r²SCANh predicts that monoclinic Ba2FeO4 (P21/c, no. 14) has a r2SCANh band gap of 2.08 eV and a minimum direct gap minus fundamental gap from r2SCANh of 0.00 eV.